formula & space group & case & functional & remark & result \\
\hline
rhombohedral Sr3CaIrO6 (02-21) surface & R-3c & top layer O (out of SrCaO2), then O, Sr, Ir, Sr and O, from the bulk band edges & HSE & - & surface electron affinity χ 3.40 eV \\
CsSbF4 & C2 & (100) surface, 7.5 Å film & HSE03 & - & surface electron affinity χ 1.96 eV \\
V(PO4)F & C2/c & (111) surface, ending in OF over F (out of OF) and PO, from the bulk band edges & r2SCAN+U & - & surface electron affinity χ 7.64 eV \\
Bi2WO6 & Aea2 & (100) surface, ending in half a plane of O over O, Bi, W, Bi, O and 4 O, from the bulk band edges & HSE & - & surface electron affinity χ 4.23 eV \\
tetragonal Al2SiTe (1 1 0) surface & I-42d & 14.7 Å film & optB88-vdW & - & surface electron affinity χ 4.38 eV \\
orthorhombic AlF3 (0 1 0) surface & Cmcm & top layer a half layer of Al, then F, from the bulk band edges & r²SCAN & - & surface electron affinity χ 2.76 eV \\
BaOsF6 & R-3 & (11-20) surface, 11.2 Å film & r²SCAN & - & surface electron affinity χ 5.21 eV \\
CdZnTeSe & R3m & (01-18) surface, ending in CdSe over ZnTe, from the bulk band edges & HSE & - & surface electron affinity χ 4.32 eV \\
cristobalite-type GeO2 (1 0 1) surface & P41212 & 12.3 Å film & SCAN+rVV10 & - & surface electron affinity χ 5.10 eV \\
CaO3 & - & slab model of the (010) surface, about 9 Å thick & LDA & - & electron affinity χ 2.88 eV \\
hexagonal Nd3BeCrS7 (10-10) surface & P63 & top layer Nd, then S, S and BeS, from the bulk band edges & r²SCAN & 4f levels left out & surface electron affinity χ 1.28 eV \\
beta-Sn2P2O7 (0 1 0) surface & P-1 & top layer a half layer of O, then Sn, from the bulk band edges & HSE & - & surface electron affinity χ 3.04 eV \\
orthorhombic Sr2PbO4 (0 1 0) surface & Pbam & top layer Sr, then O, from the bulk band edges & r²SCAN & - & surface electron affinity χ 2.70 eV \\
monoclinic Sr2ZnPBi (0 1 0) surface & P21/m & 4.5 Å film & GGA-PBEsol & - & surface electron affinity χ 2.89 eV \\
rhombohedral Ba6SnNb4O18 (10-17) surface & R-3m & top layer a half layer of O, then NbO2, 2 O and Nb, from the bulk band edges & HSE & - & surface electron affinity χ 1.59 eV \\
CuInSTe & Cc & (010) surface, 4.1 Å film & HSE03 & - & surface electron affinity χ 3.48 eV \\
tetragonal CuAlGeS4 (0 0 1) surface & I-4 & top layer a half layer of Ge, then 2 S, from the bulk band edges & r²SCAN & - & surface electron affinity χ 3.65 eV \\
cubic Ba3P2 (3 3 2) surface & Ia-3 & top layer Ba, then Ba, a half layer of P, Ba2P2, Ba3P2 (out of Ba5P2) and Ba, from the bulk band edges & r2SCAN+rVV10 & - & surface electron affinity χ 1.50 eV \\
InCrO3 & R-3 & (0001) surface, 9.4 Å film & r2SCAN+rVV10 & - & surface electron affinity χ 3.25 eV \\
orthorhombic BiSeBr (1 0 1) surface & Pnma & top layer Br, then Br and Bi, from the bulk band edges & r2SCAN+rVV10 & - & surface electron affinity χ 4.43 eV \\
orthorhombic ScTaO4 (1 0 0) surface & Pmn21 & 3.9 Å film & GGA-PBEsol & - & surface electron affinity χ 2.83 eV \\
triclinic SnP2O7 (1 0 0) surface & P-1 & top layer 2 O, then O, from the bulk band edges & HSE & - & surface electron affinity χ 3.95 eV \\
Ag4SiO4 & P42/n & (001) surface, 4.6 Å film & GGA-PBEsol & - & surface electron affinity χ 5.35 eV \\
triclinic C9H7BrCuN3O2 (1 0 3) surface & P-1 & top layer 2 H (out of C3H2), then O (out of O2NH), C2NHBr (out of C3N2HBr), a half layer of C, CN (out of C3N2HBr), ONH (out of O2NH), 3 C (out of C3H2) and CuH, from the bulk band edges & HSE & - & surface electron affinity χ 3.44 eV \\
rhombohedral LiScS2 (10-11) surface & R-3m & top layer a half layer of Li, then S, from the bulk band edges & HSE & - & surface electron affinity χ 3.50 eV \\
tetragonal Ag2CdSiTe4 (1 1 2) surface & I-42m & top layer 2 Te, then Te, from the bulk band edges & HSE & - & surface electron affinity χ 4.52 eV \\
hexagonal LiBeSb (10-10) surface & P63mc & top layer a half layer of Li, then BeSb, from the bulk band edges & r²SCAN & - & surface electron affinity χ 1.87 eV \\
monoclinic WSSe & Pm & atomically thin sheet, 2 layers & HISS & doubtful & surface electron affinity χ 3.78 eV \\
orthorhombic Sc2ZrMoO8 (1 0 0) surface & Cmmm & top layer O, then O, from the bulk band edges & HSE & - & surface electron affinity χ 5.25 eV \\
orthorhombic TlOCl & Pmmn & atomically thin sheet, 2 layers & r2SCAN+rVV10 & - & surface electron affinity χ 6.55 eV \\
monoclinic Ca2ScWO6 (1 0 -1) surface & P21/c & top layer O, then O and O, from the bulk band edges & HSE & - & surface electron affinity χ 2.51 eV \\
monoclinic HfVO4 (0 1 0) surface & P2/c & 15.3 Å film & r2SCAN+D3(BJ)-ATM & - & surface electron affinity χ 5.34 eV \\